Computed values

r2SCAN+U run on CaNiO2Cl in Cmcm, orthorhombic finished: unit cell volume (Z = 4) = 319.6 Å³
HSE06 run on BaSrMgTeO6 in F-43m finished: unit cell volume = 516.8 Å³, number of formula units Z = 4, volume per atom = 12.92 Å³
r²SCAN run on W-Ta compound WTa3 in Immm, orthorhombic finished: unit cell volume = 139.0 Å³, number of atoms in the cell = 8
MACE-MPA-0 (machine-learned potential) run on Sn3MnO in Pm-3m finished: unit cell volume = 106.2 Å³, number of formula units Z = 1, volume per atom = 21.25 Å³
optB88-vdW run on CdS in P63mc finished: unit cell volume (Z = 6) = 317.5 Å³
r²SCAN run on Ta-Nb compound Ta4Nb in I4/m, tetragonal finished: unit cell volume = 180.4 Å³, number of formula units Z = 2, volume per atom = 18.04 Å³
GGA-PBEsol run on Zr2N2Te in Cmcm, orthorhombic finished: unit cell volume = 326.2 Å³, number of formula units Z = 4
PET-MAD-S 1.6 (machine-learned potential) run on BaSrSH2 in C2/m, monoclinic finished: unit cell volume = 464.9 Å³, number of formula units Z = 4, volume per atom = 23.25 Å³
EAM (force field) run on Co-Pd compound CoPd2 in C2/m, monoclinic finished: unit cell volume = 165.0 Å³, number of atoms in the cell = 12
r2SCANh run on Ag2TeS3 in Cc, monoclinic finished: unit cell volume = 570.0 Å³, number of formula units Z = 4
SG4 run on LiCuHPS4 in P1, triclinic finished: unit cell volume (Z = 1) = 138.0 Å³
r2SCAN+rVV10 run on BaLaAuTe3 (barium lanthanum gold telluride) in P21/m, monoclinic finished: unit cell volume = 421.2 Å³, number of formula units Z = 2
Stillinger-Weber (force field) run on ZnHgSe2 in Cm finished: unit cell volume = 404.9 Å³, number of formula units Z = 4
MS2 run on Ca-Sr-Ag-Ga compound CaSrAgGa in F-43m, cubic finished: unit cell volume = 433.1 Å³, number of formula units Z = 4
MACE-MPA-0 (machine-learned potential) run on LaFeGe (lanthanum iron germanide) in P4/nmm, tetragonal finished: unit cell volume = 124.3 Å³, number of formula units Z = 2
rev-vdW-DF2 run on YZnC (yttrium zinc carbide) in Cmcm, orthorhombic finished: unit cell volume (12 atoms) = 186.6 Å³
r²SCAN run on pyrochlore Pt2In2O7 finished: unit cell volume (88 atoms) = 997.9 Å³
r²SCAN run on stillwellite-type BaBPO5 finished: unit cell volume = 308.6 Å³, number of atoms in the cell = 24
MACE-MPA-0 (machine-learned potential) run on V-Ni-Pd compound V2Ni3Pd3 in Fmmm, orthorhombic finished: unit cell volume (Z = 4) = 424.5 Å³
GGA-PBEsol run on PdSnTeSe3 in P21, monoclinic finished: unit cell volume = 299.1 Å³, number of formula units Z = 2
GGA-PBEsol run on K3NaNb4O12 (potassium sodium niobium oxide) in Im-3m, cubic finished: unit cell volume = 502.5 Å³, number of formula units Z = 2, volume per atom = 12.56 Å³
vdW-DF3-opt2 run on C14H14N4O4 in P-1, triclinic finished: unit cell volume (36 atoms) = 323.4 Å³
CHGNet 0.3.0 (machine-learned potential) run on CsScMnI6 (cesium scandium manganese iodide) in P312, trigonal finished: unit cell volume (9 atoms) = 432.5 Å³, volume per atom = 48.06 Å³
PET-MAD-S 1.6 (machine-learned potential) run on In4NP3 in R3m, rhombohedral finished: unit cell volume (hexagonal axes, Z = 3) = 551.3 Å³